Calculated properties

Fm-3m MgO(100) on F-43m GaAs(100), fit 2 was studied in r2SCAN+rVV10 (remark: this method missed its lab check), where its conduction-band offset (MgO minus GaAs) equals 2.51 eV. In experiments on the interface of MgO with GaAs, the conduction band offset is 2.2 eV (in size, (001) face, MgO on GaAs(001), photoemission).
Ge(110) covered by cubic CdS(110) was studied in r2SCAN+rVV10 (remark: this method missed its lab check), where its conduction-band offset (CdS minus Ge) equals -0.54 eV. Measurements on the interface of Ge with CdS find a conduction band offset of 0 eV (in size, amorphous Ge on cleaved CdS, photoemission).
hexagonal MoTe2(0001) covered by Bi2Te2Se(0001) was studied in r2SCAN+rVV10 with HSE06 band edges, where its conduction-band offset (Bi2Te2Se minus MoTe2) equals -0.975 eV.
Within r2SCAN+rVV10 with HSE06 band edges, P-43m Cu3NbSe4(110) on Pnnm PtO2(100) is found to have a conduction-band offset (Cu3NbSe4 minus PtO2) of 0.80 eV.